DFT results

CuV2O6 in P-1, gap: HSE06, wavelength: 193, thickness: 500 by r2SCAN with independent particles and HSE06's gap, where absorption reaches 1 per μm (remark: by direct transitions alone, 0.35 eV above the indirect gap) → optical absorption edge taken at α = 1 μm⁻¹ 3.85 eV
LuGaO3 in P63cm by r2SCAN+rVV10 → average volume per atom 11.7 Å^3/atom
Sc8CoPd2 in No. 12 by DFT (r2SCAN) → average volume per atom 20.5 Å^3/atom
ScInS3 in Cmc21, at 300 K by r2SCAN+rVV10 → phonon thermal conductivity in the a direction inside one 100 nm grain 5.2 W/mK, κ_L along b in a single 100 nm grain 0.59 W/mK, intragrain lattice thermal conductivity along c for a grain size of 100 nm 3.4 W/mK